First-principles data

## Ti6CuGa (Pm-3)
DFT (r2SCAN) results
remark: the magnetic order is undecided
total magnetization per formula unit: 0.6 μ_B